Nb3Ru4In [R-3m]
functional: HSE03
unit cell volume (hexagonal axes): 375.9 Å³
number of formula units Z: 3

tetragonal Mn2YLiF8 [I422, No. 97]
functional: PBE+U
unit-cell volume (Z = 2): 295.4 Å³

tetrahedrite Cu12Sb4S13
functional: DFT (PBE)
unit cell volume: 1121 Å³
number of atoms in the cell: 58

orthorhombic Zr2TaGe6 [C222, No. 21]
functional: vdW-DF3-opt1
unit cell volume: 307.9 Å³
number of formula units Z: 2

cubic Ta2O5 [Fm-3m, No. 225]
functional: HSEsol
cell volume V (112 atoms): 1766 Å³

omega-phase Hf
functional: DFT (PBEsol)
unit-cell volume (3 atoms): 63.91 Å³

trigonal Ga2Bi2Se5 [P-3m1, No. 164]
functional: r²SCAN+rVV10
unit-cell volume: 226.1 Å³
number of atoms in the cell: 9

beta-VAg3O4
functional: r2SCAN meta-GGA
unit cell volume: 243.0 Å³
number of atoms in the cell: 16
volume per atom: 15.19 Å³

hexagonal AgPd6Mo2 [P-6m2, No. 187]
functional: r2SCAN meta-GGA
conventional cell volume: 138.7 Å³
number of formula units Z: 1

hexagonal Co4SmB [P6/mmm, No. 191]
functional: r2SCAN meta-GGA
conventional cell volume: 150.5 Å³
number of atoms in the cell: 12

tetragonal Ru2MoHf3 [P4/mmm, No. 123]
functional: MACE-MPA-0 (machine-learned potential)
unit-cell volume (Z = 1): 105.4 Å³
volume per atom: 17.57 Å³

hexagonal PdHfGe [P6_3mc, No. 186]
functional: PET-MAD-S 1.6 (machine-learned potential)
cell volume V (Z = 2): 104.1 Å³
volume per atom: 17.34 Å³

wakefieldite (VYO4)
functional: PET-MAD-S 1.6 (machine-learned potential)
cell volume V: 320.2 Å³
number of formula units Z: 4

orthorhombic InAgPdCu [Pmm2, No. 25]
functional: SevenNet-0 (machine-learned potential)
unit cell volume (Z = 2): 132.7 Å³

tetragonal ReRb2I2Br4 [I4/m, No. 87]
functional: r²SCAN+rVV10
unit cell volume: 620.5 Å³
number of formula units Z: 2
volume per atom: 34.47 Å³

tetragonal CoCaSb2 [P4/nmm, No. 129]
functional: DFT (PBEsol)
cell volume: 178.4 Å³
number of formula units Z: 2
volume per atom: 22.30 Å³

orthorhombic Bi2O2S [Pnma, No. 62]
functional: r²SCAN+rVV10
conventional cell volume (Z = 4): 351.8 Å³
volume per atom: 17.59 Å³

orthorhombic Ni3Ti [Fmmm, No. 69]
functional: r2SCAN meta-GGA
conventional cell volume (16 atoms): 183.3 Å³

tetragonal Ni2LaSb2 [I4/mmm, No. 139]
functional: r2SCAN meta-GGA
unit cell volume (10 atoms): 206.3 Å³
volume per atom: 20.63 Å³

alpha-MnS [Fm-3m]
functional: DFT (PBE)
remark: not the ground state; doubtful
unit cell volume (8 atoms): 134.9 Å³
volume per atom: 16.87 Å³

KInTe2 [I-4m2]
functional: r2SCAN meta-GGA
cell volume (Z = 2): 294.5 Å³

monoclinic Ga3SeS2 [C2/m, No. 12]
functional: PBE+D3(BJ)
unit cell volume: 546.4 Å³
number of formula units Z: 4

SrCoCuGe2 [I-4m2]
functional: MACE-MPA-0 (machine-learned potential)
unit cell volume: 184.6 Å³
number of atoms in the cell: 10

trigonal TiS2 [P-3m1, No. 164]
functional: PBE+D3(BJ)
conventional cell volume (3 atoms): 53.77 Å³
volume per atom: 17.92 Å³

L12-ordered CuPt3
functional: HISS
unit-cell volume (4 atoms): 56.99 Å³

tetragonal Al5NiHf [P4/mmm, No. 123]
functional: PET-OMat-S (machine-learned potential)
volume of the unit cell (Z = 1): 113.6 Å³

MgCdTeS [Cm]
functional: SOGGA
cell volume: 449.6 Å³
number of formula units Z: 4

hexagonal MoHf5N6 [P-62m, No. 189]
functional: r2SCAN meta-GGA
conventional cell volume: 136.1 Å³
number of formula units Z: 1

HoGa3 [R-3m]
functional: r2SCAN meta-GGA
volume of the unit cell (hexagonal axes): 1122 Å³
number of atoms in the cell: 60
volume per atom: 18.70 Å³

In2PSb [P3m1]
functional: DFT (PBEsol)
conventional cell volume (4 atoms): 119.3 Å³

orthorhombic Zn3Au4Ti [Cmmm, No. 65]
functional: DFT (PBEsol)
cell volume V: 250.2 Å³
number of formula units Z: 2

triclinic Be4I5Br3 [P1, No. 1]
functional: r²SCAN+D3(BJ)
conventional cell volume: 384.4 Å³
number of formula units Z: 1
volume per atom: 32.04 Å³